At the HSEsol level, orthorhombic LiEuPSe₄ [Ama2] shows a volume of the conventional unit cell of 705.6 Å³ and a number of atoms in the cell of 28.